{"compound": "CaPd3B", "space_group": "Cmcm", "method": "r²SCAN", "energy above hull [meV/atom]": 87, "cohesive energy [eV/atom]": 4.68, "states at Fermi level [per eV per atom]": 0.49, "unenhanced Sommerfeld coefficient [mJ/(mol K²)]": 5.75, "density [g/cm³]": 7.86}